First-principles data

Sc2TeSe2 (Immm), (011) facet by r2SCAN+rVV10 => surface energy per unit area 0.46 J m-2